{"compound": "BaGa2SiS6", "space_group": "P1", "system": "holes", "method": "HSE06 with spin–orbit coupling", "Seebeck coefficient at 600 K and a carrier concentration of 1e+18 cm⁻³ [uV/K]": 764, "Seebeck coefficient at 600 K and a carrier concentration of 1e+19 cm⁻³ [uV/K]": 566, "Seebeck coefficient at 600 K and a carrier concentration of 1e+20 cm⁻³ [uV/K]": 368, "Seebeck coefficient at 600 K and a carrier concentration of 1e+21 cm⁻³ [uV/K]": 173}